DFT results

DFT-PBEsol run on Al1 Hg3 Zn2 (Cmmm) finished: volume per atom = 19.1 Å³ per atom